Compound; Space group; Theory; Result
Na1 Np2 Pd1 S4; Cmcm; r2SCAN; "Pd 4d projected DOS at the Fermi level (states/eV per Pd atom) 0.45; Np 6d projected DOS at the Fermi level (states/eV per Np atom) 0.080; Np 5f projected DOS at the Fermi level (states/eV per Np atom) 0.64; S 3p projected DOS at the Fermi level (states/eV per S atom) 0.14"
Ni4PdCu7; P-1; r2SCAN; "Ni 3d projected DOS at the Fermi level (states/eV per Ni atom) 1.36; Pd 4d projected DOS at the Fermi level (states/eV per Pd atom) 0.33; Cu 3d projected DOS at the Fermi level (states/eV per Cu atom) 0.15"
Ge1 Pd1 Sn1; F-43m; r2SCAN; "Pd 4d projected DOS at the Fermi level (states/eV per Pd atom) 0.21; Sn 5s projected DOS at the Fermi level (states/eV per Sn atom) 0.11; Sn 5p projected DOS at the Fermi level (states/eV per Sn atom) 0.27; Ge 4s projected DOS at the Fermi level (states/eV per Ge atom) 0.082; Ge 4p projected DOS at the Fermi level (states/eV per Ge atom) 0.31"
Ag1 C1 Co1 Y2; P4/mmm; r2SCAN; "Y 4d projected DOS at the Fermi level (states/eV per Y atom) 0.50; Co 3d projected DOS at the Fermi level (states/eV per Co atom) 0.54; Ag 4d projected DOS at the Fermi level (states/eV per Ag atom) 0.040; C 2p projected DOS at the Fermi level (states/eV per C atom) 0.10"